Simulation summary

PET-MAD-S 1.6 (machine-learned potential) predicts that InAl$_{3}$P$_{3}$Bi in P3m1 (remark: without LO-TO splitting) has a top optical phonon of 442 cm-1.
GGA-PBEsol predicts that BeCu$_{2}$GeS$_{4}$ in I$\bar{4}$2m (remark: without LO-TO splitting) has a top optical phonon of 559 cm-1.
GGA-PBEsol gives GaB3NPAs2 in Cm (remark: without LO-TO splitting) a top optical phonon of 820 cm-1.
PET-OMAD-S+D3(BJ) (machine-learned potential) gives SnZrSSe$_{3}$ in P2$_{1}$/m (remark: without LO-TO splitting) a top optical phonon of 304 cm-1.